Simulation summary

Ti4PbC2Bi [P-6m2, #187]; PBEsol with the coupling to phonons; Sommerfeld coefficient γ: 14.42 mJ/(mol K²)
rhodium platinum lead antimonide (RhPtPbSb) [P3m1, #156]; PBEsol with the coupling to phonons; Sommerfeld coefficient γ: 7.06 mJ/(mol K²)
rhodium hydride (RhH2) [P63mc, #186]; PBEsol with the coupling to phonons; Sommerfeld coefficient γ: 2.51 mJ/(mol K²)
C11b Ti2Pd; PBEsol with the coupling to phonons; Sommerfeld coefficient γ: 5.34 mJ/(mol K²)
Ca2Ti2P2H [I4/mmm]; PBEsol with the coupling to phonons; Sommerfeld coefficient γ: 11.79 mJ/(mol K²)
Hf4CN3 [Pm-3m, #221]; PBEsol with the coupling to phonons; Sommerfeld coefficient γ: 7.79 mJ/(mol K²)
actinium osmium nitride (AcOsN3) [Pm-3m, #221]; PBEsol with the coupling to phonons; Sommerfeld coefficient γ: 7.08 mJ/(mol K²)
γ-SrRh2As2; PBEsol with the coupling to phonons; Sommerfeld coefficient γ: 10.95 mJ/(mol K²)
rhodium hydride (Rh3H8) [Pm-3m, #221]; PBEsol with the coupling to phonons; Sommerfeld coefficient γ: 12.62 mJ/(mol K²)
zirconium copper phosphide (Zr4CuP) [P4/mcc, #124]; PBEsol with the coupling to phonons; Sommerfeld coefficient γ: 20.45 mJ/(mol K²)
intermetallic SrSn5 [P6/mmm, #191]; PBEsol with the coupling to phonons; Sommerfeld coefficient γ: 12.32 mJ/(mol K²)
intermetallic NaRa7Pt [I4mm, #107]; PBEsol with the coupling to phonons; Sommerfeld coefficient γ: 24.99 mJ/(mol K²)
intermetallic LiCePd6 [Fm-3m, #225]; PBEsol with the coupling to phonons; Sommerfeld coefficient γ: 16.40 mJ/(mol K²)
intermetallic SrTl2 [P63/mmc, #194]; PBEsol with the coupling to phonons; Sommerfeld coefficient γ: 2.55 mJ/(mol K²)
intermetallic La2Cu [Pnma, #62]; PBEsol with the coupling to phonons; Sommerfeld coefficient γ: 13.11 mJ/(mol K²)
intermetallic LuScAl2 [Fm-3m, #225]; PBEsol with the coupling to phonons; Sommerfeld coefficient γ: 4.20 mJ/(mol K²)
ThHfSn [P4/nmm]; PBEsol with the coupling to phonons; Sommerfeld coefficient γ: 7.26 mJ/(mol K²)
intermetallic HfPb2 [P6222, #180]; PBEsol with the coupling to phonons; Sommerfeld coefficient γ: 4.85 mJ/(mol K²)
SrAu [Cmcm]; PBEsol with the coupling to phonons; Sommerfeld coefficient γ: 3.79 mJ/(mol K²)
HfBe2 [P63/mmc]; PBEsol with the coupling to phonons; Sommerfeld coefficient γ: 1.89 mJ/(mol K²)
zirconium palladium phosphide (Zr4PdP) [P4/mcc, #124]; PBEsol with the coupling to phonons; Sommerfeld coefficient γ: 19.37 mJ/(mol K²)
Mg2TlPb [Fm-3m]; PBEsol with the coupling to phonons; Sommerfeld coefficient γ: 7.20 mJ/(mol K²)
scandium beryllium silicide (ScBeSi) [P4/nmm, #129]; PBEsol with the coupling to phonons; Sommerfeld coefficient γ: 5.85 mJ/(mol K²)
scandium thallium carbide (Sc2TlC) [P63/mmc, #194]; PBEsol with the coupling to phonons; Sommerfeld coefficient γ: 4.89 mJ/(mol K²)
intermetallic LiZr2Tc [Fm-3m, #225]; PBEsol with the coupling to phonons; Sommerfeld coefficient γ: 13.62 mJ/(mol K²)
intermetallic SrCu2 [P6/mmm, #191]; PBEsol with the coupling to phonons; Sommerfeld coefficient γ: 3.14 mJ/(mol K²)
intermetallic SrAcTl2 [Fm-3m, #225]; PBEsol with the coupling to phonons; Sommerfeld coefficient γ: 14.10 mJ/(mol K²)
yttrium telluride (YTe2) [P4/nmm, #129]; PBEsol with the coupling to phonons; Sommerfeld coefficient γ: 1.87 mJ/(mol K²)
Hf2PS [P-6m2]; PBEsol with the coupling to phonons; Sommerfeld coefficient γ: 10.51 mJ/(mol K²)
PtTeSe [P3m1, #156]; PBEsol with the coupling to phonons; Sommerfeld coefficient γ: 3.31 mJ/(mol K²)
intermetallic LaDyAl4 [F-43m, #216]; PBEsol with the coupling to phonons; Sommerfeld coefficient γ: 29.20 mJ/(mol K²)
lanthanum thorium beryllium silicide (LaThBeSi3) [Imm2, #44]; PBEsol with the coupling to phonons; Sommerfeld coefficient γ: 7.20 mJ/(mol K²)